DFT results

Formula & Symmetry & Method & Remark & Result \\
\hline
SmHoO2Se & P21/m & HSE06 hybrid DFT & 4f levels left out & calculated energy band gap 3.57 eV \\
orthorhombic LaCo & Cmcm, orthorhombic & r2SCAN meta-GGA & - & V/N 22.9 Å3/atom \\